compound; space group; functional; unit cell volume (hexagonal axes) [Å³]; number of formula units Z
LaAl3(BO3)4; R32; r²SCAN; 558.6; 3